Computed values

RbKZnO2 (I4mm); MACE-MPA-0 (machine-learned potential); cell volume V (Z = 2): 231.7 Å³
Au2In intermetallic (I4/mcm); DFT (LDA); cell volume V: 238.1 Å³; number of formula units Z: 4; volume per atom: 19.84 Å³
TlAgTe2 (thallium silver telluride) (I-4m2); BLYP; cell volume V (Z = 2): 274.9 Å³; volume per atom: 34.36 Å³
Zr4W4Al3Ga (Amm2); DFT-PBEsol; cell volume V (24 atoms): 427.3 Å³
Hf3ZrPd4Ge4 (hafnium zirconium palladium germanide) (Cm); DFT-PBEsol; cell volume V: 410.4 Å³; number of formula units Z: 2
HfBi2H (hafnium bismuth hydride) (R3m); optB86b-vdW; cell volume V (hexagonal axes, 12 atoms): 263.8 Å³
TiV2Mo intermetallic (F-43m); DFT-PBE; cell volume V: 237.0 Å³; number of atoms in the cell: 16
TiPd2In (Fm-3m); BEEF-vdW; cell volume V: 273.5 Å³; number of atoms in the cell: 16
Zr2HfCN2 (I4/mmm); PET-OMat-S (machine-learned potential); cell volume V (12 atoms): 147.4 Å³
PdLiIn2 (Fm-3m); PET-OMat-S (machine-learned potential); cell volume V: 290.4 Å³; number of formula units Z: 4
high-temperature tetragonal NiLa2O4; r²SCAN+U+rVV10; cell volume V (Z = 2): 187.0 Å³
IrSbSe (Pmn21); BEEF-vdW; cell volume V: 130.1 Å³; number of atoms in the cell: 6
GaAl2P3 (P3m1); DFT (r2SCAN); cell volume V (6 atoms): 122.8 Å³
La3Sn intermetallic (I4/mmm); DFT-PBE; cell volume V: 257.5 Å³; number of atoms in the cell: 8
Cs2Se (cesium selenide) (Fm-3m); DFT (r2SCAN); cell volume V: 602.0 Å³; number of formula units Z: 4; volume per atom: 50.17 Å³
CdZnTe2 (cadmium zinc telluride) (R3m); PBE+D3(BJ); cell volume V (hexagonal axes): 382.5 Å³; number of formula units Z: 3
ScAl3C3 (scandium aluminum carbide) (P63/mmc); DFT-PBE; cell volume V: 164.6 Å³; number of formula units Z: 2
Cs2PdS2 (cesium palladium sulfide) (Immm); r²SCAN+D3(BJ)-ATM; cell volume V (Z = 2): 288.4 Å³; volume per atom: 28.84 Å³
NbW intermetallic (Fd-3m); DFT-PBEsol; cell volume V (16 atoms): 262.8 Å³
BaAl2HfO6 (barium aluminum hafnium oxide) (P4/mmm); revTPSS; cell volume V: 104.4 Å³; number of atoms in the cell: 10
K2AgAsBr6 (Fm-3m); r²SCAN+rVV10; cell volume V (40 atoms): 1239 Å³
Li2Ba2ZrSe5 (lithium barium zirconium selenide) (C2/m); DFT (r2SCAN); cell volume V: 531.7 Å³; number of atoms in the cell: 20; volume per atom: 26.58 Å³
ordered In0.5Ga0.5N (P-4m2); WC; cell volume V: 54.35 Å³; number of atoms in the cell: 4; volume per atom: 13.59 Å³
Ti2Ni3Bi3 intermetallic (Imm2); r²SCAN+rVV10; cell volume V (16 atoms): 317.4 Å³